First-principles data

Compound; Space group; Theory; Average volume per atom [A^3/atom]
orthorhombic Pd14CuGe; Amm2, No. 38; r²SCAN; 14.7
monoclinic Na2Sn2S3; Cm, No. 8; r²SCAN; 26.1